DFT (r2SCAN) run on La3Si4 [Immm] finished: log moment slope with log volume = -3.23, hydrostatic bulk modulus = 77.2 GPa
DFT (r2SCAN) run on orthorhombic Sc₈Fe₂In [Imm2, No. 44] finished: log moment slope with log volume = 3.19, hydrostatic bulk modulus = 57.5 GPa
DFT (r2SCAN) run on Y2FeCuC [P4/mmm] finished: log moment slope with log volume = 1.30, hydrostatic bulk modulus = 98.6 GPa
DFT (r2SCAN) run on mu-Nb₆Ni₇ finished: log moment slope with log volume = 3.58, hydrostatic bulk modulus = 210 GPa